First-principles data

Calculations on F in an interstitial position in hexagonal La2O3 with HSE06 hybrid DFT (remark: further charges may be stable) yield a transition level above valence band (+2/+1) of 0.63 eV, a transition level below conduction band (+2/+1) of 4.65 eV, a transition level above valence band (+1/-1) of 1.50 eV and a transition level below conduction band (+1/-1) of 3.78 eV.
With HSE06 hybrid DFT, we obtain for Al at the Sn position in MgIn2SnAs4 (I-42m, #121) a transition level above valence band (0/-1) of 0.03 eV and a transition level below conduction band (0/-1) of 0.89 eV.
Calculations on a Ge monovacancy in InGeSe (R-3m, #166) with r2SCAN+rVV10 with HSE06 band edges yield a transition level above valence band (-1/-2) of 0.47 eV and a transition level below conduction band (-1/-2) of 0.28 eV.
With HSE06 hybrid DFT, we obtain for Mg at the Cu position in Cu2HfTe3 (C2/m, #12) (site 4i at 0.05 0 0.15) a transition level above valence band (+1/0) of 0.49 eV and a transition level below conduction band (+1/0) of 0.06 eV.
Calculations on interstitial Al in MgAl2O4 spinel (Fd-3m) with r2SCAN with HSE06 band edges (remark: further charges may be stable) yield a transition level above valence band (+1/0) of 7.09 eV and a transition level below conduction band (+1/0) of 0.09 eV.
With r2SCAN meta-GGA, we obtain for Zn at the Ga position complexed with a Ga monovacancy in wurtzite GaN (P63mc, #186) (remark: Zn_Ga–v_Ga(0) can rearrange into a lower defect; the host may rearrange around Zn_Ga–v_Ga(0); Zn_Ga–v_Ga can rearrange into a lower defect) a transition level above valence band (0/-1) of 0.41 eV.
With DD-RSH-CAM, we obtain for Nb at the Zr position in SrZr4(AsO4)6 (R-3, #148) (site 6c at 0 0 0.36) a transition level above valence band (+1/0) of 5.54 eV, a transition level below conduction band (+1/0) of 3.44 eV, a transition level above valence band (0/-1) of 6.50 eV, a transition level below conduction band (0/-1) of 2.48 eV, a transition level above valence band (-1/-3) of 7.05 eV and a transition level below conduction band (-1/-3) of 1.93 eV.
Calculations on Si at the N position in La(CN2)Cl (P21/m, #11) (site 2e at 0.57 0.25 0.84) with HSE06 hybrid DFT yield a transition level above valence band (0/-1) of 2.65 eV and a transition level below conduction band (0/-1) of 2.01 eV.
Calculations on Be at the Ga position complexed with H in an interstitial position in zincblende GaSb (F-43m, #216) with r2SCAN meta-GGA (remark: at or just beyond a band edge in HSE06) yield a transition level above valence band (0/-2) of 0.66 eV.
Calculations on Al at the Ti position in Ti3O3N2 (Cm, #8) (site 2a at 0 0 0) with r2SCAN with HSE06 band edges (remark: further charges may be stable) yield a transition level above valence band (0/-1) of 0.40 eV and a transition level below conduction band (0/-1) of 2.58 eV.
With r2SCAN with HSE06 band edges, we obtain for a Ba self-interstitial in Ba3HfF10 (Cmcm, #63) (remark: further charges may be stable) a transition level above valence band (+2/+1) of 6.58 eV, a transition level below conduction band (+2/+1) of 2.37 eV, a transition level above valence band (+1/0) of 7.51 eV and a transition level below conduction band (+1/0) of 1.44 eV.
With HSE06 hybrid DFT, we obtain for a vanadium monovacancy in K3VO3S (P21/m, #11) (remark: further charges may be stable) a transition level above valence band (+1/0) of 3.34 eV and a transition level below conduction band (+1/0) of 1.00 eV.
Calculations on N on Se's site in Ga7Se10 (R32) (site 18f at 0.06 0.86 0.13) with HSE06 hybrid DFT (remark: further charges may be stable) yield a transition level above valence band (+1/-1) of 0.71 eV and a transition level below conduction band (+1/-1) of 1.85 eV.
With DD-RSH-CAM, we obtain for a Se monovacancy in Cu2MgSiSe3S (Cm, #8) (site 2a at 0.64 0 0.23) a transition level above valence band (+2/0) of 0.95 eV, a transition level below conduction band (+2/0) of 1.91 eV, a transition level above valence band (0/-1) of 2.29 eV, a transition level below conduction band (0/-1) of 0.57 eV, a transition level above valence band (-1/-2) of 2.53 eV and a transition level below conduction band (-1/-2) of 0.32 eV.
With HSE06 hybrid DFT, we obtain for Mg in an interstitial position in glassy GaO (atomic ratio Ga:O = 40:60) (mean over sites) (remark: this method failed its lab check; a learned potential made the glass; only 2 of 6 sites gave a value) a transition level above valence band (+2/+1) of 3.85 eV, a transition level below conduction band (+2/+1) of -0.05 eV, a transition level above valence band (+1/0) of 3.31 eV and a transition level below conduction band (+1/0) of 0.48 eV.
Calculations on Ga on Zn's site in ZnGa2O4 (Imma) with r2SCAN with HSE06 band edges yield a transition level above valence band (+1/0) of 3.34 eV and a transition level below conduction band (+1/0) of 0.03 eV.
Calculations on an O monovacancy in β-PbO (Pbcm, #57) with HSE06 hybrid DFT (remark: further charges may be stable) yield a transition level above valence band (+2/0) of 1.99 eV and a transition level below conduction band (+2/0) of 0.97 eV.
Calculations on Nb vacancy in Nb3Sb2Te5 (I-43m) with HSE06 hybrid DFT (remark: further charges may be stable) yield a transition level above valence band (-1/-2) of 0.79 eV and a transition level below conduction band (-1/-2) of 0.46 eV.
Calculations on a Te monovacancy in CuCdAlTe3 (Cm, #8) (site 2a at 0.83 0 0.61) with DD-RSH-CAM yield a transition level above valence band (+2/0) of 0.28 eV, a transition level below conduction band (+2/0) of 1.60 eV, a transition level above valence band (0/-1) of 1.45 eV, a transition level below conduction band (0/-1) of 0.43 eV, a transition level above valence band (-1/-2) of 1.56 eV and a transition level below conduction band (-1/-2) of 0.33 eV.
Calculations on Sn at the Bi position in BiInS3 (Pnma, #62) with r2SCAN+rVV10 with HSE06 band edges (remark: further charges may be stable) yield a transition level above valence band (+1/-1) of 1.10 eV and a transition level below conduction band (+1/-1) of 1.07 eV.
Calculations on La on Ca's site in Ca2ZnO3 (Cmc21) with DD-RSH-CAM yield a transition level above valence band (+1/0) of 5.73 eV and a transition level below conduction band (+1/0) of 0.07 eV.
Calculations on Mg on Cu's site in Rb2Cu2TiS4 (P42/mcm) with DD-RSH-CAM (remark: further charges may be stable) yield a transition level above valence band (+1/0) of 1.98 eV, a transition level below conduction band (+1/0) of 1.61 eV and a transition level above valence band (0/-1) of 2.29 eV.
With r2SCAN+rVV10 with HSE06 band edges, we obtain for C at the Sb position in antimonselite (Sb2Se3) (site 4c at 0.36 0.25 0.96) a transition level above valence band (+1/0) of 0.94 eV, a transition level below conduction band (+1/0) of 0.47 eV, a transition level above valence band (0/-1) of 1.25 eV and a transition level below conduction band (0/-1) of 0.16 eV.
With DD-RSH-CAM, we obtain for Zr on La's site in LaInGeS4 (P21) (remark: further charges may be stable) a transition level above valence band (+1/-1) of 1.58 eV and a transition level below conduction band (+1/-1) of 0.88 eV.
With r2SCAN with HSE06 band edges, we obtain for H in an interstitial position in Y2S3 (Pnma, #62) a transition level above valence band (+1/-1) of 1.23 eV and a transition level below conduction band (+1/-1) of 0.23 eV.
Calculations on La at the Ca position in Ca2ZrO4 (Pbam, #55) with r2SCAN with HSE06 band edges (remark: further charges may be stable) yield a transition level above valence band (+1/0) of 4.82 eV and a transition level below conduction band (+1/0) of 0.64 eV.
Calculations on a Ga monovacancy in GaAl4P5 (Imm2, #44) with HSE06 hybrid DFT yield a transition level above valence band (+3/+1) of 0.79 eV, a transition level below conduction band (+3/+1) of 1.49 eV, a transition level above valence band (+1/-1) of 1.25 eV, a transition level below conduction band (+1/-1) of 1.02 eV, a transition level above valence band (-1/-2) of 1.27 eV and a transition level below conduction band (-1/-2) of 1.01 eV.
Calculations on S on O's site in ε-Bi2O3 (Pccn) (site 8e at 0.13 0.06 0.83) with r2SCAN with HSE06 band edges yield a transition level above valence band (+3/+2) of 0.70 eV, a transition level below conduction band (+3/+2) of 2.57 eV, a transition level above valence band (+2/0) of 1.26 eV, a transition level below conduction band (+2/0) of 2.02 eV and a transition level above valence band (0/-2) of 3.17 eV.
With HSE06 hybrid DFT, we obtain for C at the O position in C-type Y2O3 (remark: further charges may be stable) a transition level above valence band (+4/+3) of 2.57 eV, a transition level below conduction band (+4/+3) of 3.08 eV, a transition level above valence band (+3/+2) of 2.61 eV, a transition level below conduction band (+3/+2) of 3.04 eV, a transition level above valence band (+2/0) of 3.08 eV and a transition level below conduction band (+2/0) of 2.57 eV.
Calculations on Al vacancy in Ca3Al2Si3O12 (Ia-3d) with r2SCAN with HSE06 band edges (remark: further charges may be stable) yield a transition level above valence band (-2/-3) of 3.02 eV and a transition level below conduction band (-2/-3) of 4.05 eV.
With r2SCAN with HSE06 band edges, we obtain for interstitial Al in GaAlN2 (Pmc21) (remark: further charges may be stable) a transition level above valence band (+1/0) of 4.20 eV and a transition level below conduction band (+1/0) of 0.17 eV.
With HSE06 hybrid DFT, we obtain for interstitial H in PtN2S2 (C2/m) a transition level above valence band (+1/0) of 1.60 eV, a transition level below conduction band (+1/0) of 1.06 eV, a transition level above valence band (0/-1) of 2.08 eV and a transition level below conduction band (0/-1) of 0.58 eV.